1. SbF3 (Ama2, orthorhombic): r2SCAN+D3(BJ) volume of the conventional unit cell (Z = 4) 254.0 Å³